Simulation summary

With GGA-PBEsol, we obtain for tetragonal Rh2PtGa (P4/mmm, No. 123) a cell volume (Z = 1) of 55.92 Å³.